First-principles data

r2SCAN gives Dy₂ReO₅ (I4/m, No. 87) a gap to the next-higher conduction band of 0.04 eV, an effective mass (holes) of 3.3 m₀, a hole density-of-states effective mass of 14 m₀ and a VB effective density of states at 300 K of 1.3e+21 per cm³.
r2SCAN gives Ti₂RhSn (P4/mmm, No. 123) a reflectance (λ = 450 nm) of 43 %, a reflectance (λ = 550 nm) of 54 %, a reflectance (λ = 633 nm) of 54 % and a reflectance (λ = 650 nm) of 54 %.